We ran r2SCAN-L on Au2AgGa2 [P-3m1] and found that its cell volume (5 atoms) is 96.72 Å³ and its volume per atom is 19.34 Å³.
We ran r2SCAN on the Ta-Cr-Ru compound Ta$_2$CrRu [P4/mmm] and found that its cell volume (4 atoms) is 60.48 Å³.
When Ca3MnNb3N8 [R-3m] is calculated with r2SCAN, the cell volume (hexagonal axes, 45 atoms) is 556.6 Å³.
We ran r2SCAN+rVV10 on Heusler Au$_2$ZrIn and found that its cell volume (16 atoms) is 306.2 Å³.
When Cd$_7$BeS$_7$Se [R3m] is calculated with PBEsol, the cell volume (hexagonal axes) is 1144 Å³ and the number of atoms in the cell is 48.
We ran MACE-MPA-0 (machine-learned potential) on Mo$_5$B$_6$ (molybdenum boride) [Cmmm] and found that its cell volume is 219.3 Å³ and its number of atoms in the cell is 22.
When BiSbSe$_4$ [Cmcm] is calculated with PET-OMat-S (machine-learned potential), the cell volume is 885.6 Å³ and the number of atoms in the cell is 24.
We ran HSEsol on Mg$_3$CdS$_4$ (magnesium cadmium sulfide) [Pm$\bar{3}$m] and found that its cell volume is 143.8 Å³ and its number of formula units Z is 1.
We ran r2SCAN+D4 on Y$_4$N$_3$ (yttrium nitride) [R$\bar{3}$m] and found that its cell volume (hexagonal axes) is 361.6 Å³ and its number of atoms in the cell is 21.
We ran rVV10 on CdGe$_2$I$_6$ [C2/m] and found that its cell volume is 659.9 Å³ and its number of atoms in the cell is 18.
When HfTaSi$_4$C$_6$ [Cm] is calculated with SG4, the cell volume (24 atoms) is 279.4 Å³ and the volume per atom is 11.64 Å³.
We ran r2SCAN+U on Th$_3$UO$_8$ (thorium uranium oxide) [R$\bar{3}$m] and found that its cell volume (hexagonal axes) is 519.1 Å³, its number of atoms in the cell is 36 and its volume per atom is 14.42 Å³.
We ran PET-OMat-S (machine-learned potential) on Ag2ClBr [R-3m] and found that its cell volume (hexagonal axes, 12 atoms) is 281.2 Å³.
We ran r2SCAN on CaZrO$_3$ (calcium zirconium oxide) [R$\bar{3}$] and found that its cell volume (hexagonal axes) is 409.8 Å³ and its number of atoms in the cell is 30.
We ran r2SCAN+rVV10 on InI (indium iodide) [Fm$\bar{3}$m] and found that its cell volume (8 atoms) is 325.8 Å³.
We ran rigid-ion Morse (force field) on CaMgTi$_2$O$_6$ (calcium magnesium titanium oxide) [Pmn2$_1$] and found that its cell volume is 214.4 Å³ and its number of atoms in the cell is 20.
We ran PBEsol on Cu$_2$GeSSe$_2$ [Imm2] and found that its cell volume is 240.7 Å³ and its number of atoms in the cell is 12.
We ran r2SCAN on V3W3Si2 [R32] and found that its cell volume (hexagonal axes) is 329.8 Å³ and its number of atoms in the cell is 24.
When Al$_2$Ga$_2$GeAs$_2$Se [C2] is calculated with MACE-MPA-0+D3(BJ) (machine-learned potential), the cell volume (16 atoms) is 370.1 Å³.
When brucite (Mg(OH)$_2$) is calculated with vdW-DF-cx, the cell volume (Z = 1) is 40.20 Å³.
When ordered Ga$_{0.5}$In$_{0.5}$As$_{0.5}$Sb$_{0.5}$ [R3m] is calculated with PBEsol, the cell volume (hexagonal axes, 12 atoms) is 340.6 Å³.
When the Th-Bi compound ThBi$_2$ [Pnma] is calculated with r2SCAN, the cell volume is 388.2 Å³ and the number of atoms in the cell is 12.
We ran HSE06 on K5H4F [Immm] and found that its cell volume (Z = 2) is 438.4 Å³.
We ran r2SCAN+rVV10 on Na$_3$ScIr$_2$Te$_6$ (sodium scandium iridium telluride) [C2/m] and found that its cell volume is 626.9 Å³, its number of atoms in the cell is 24 and its volume per atom is 26.12 Å³.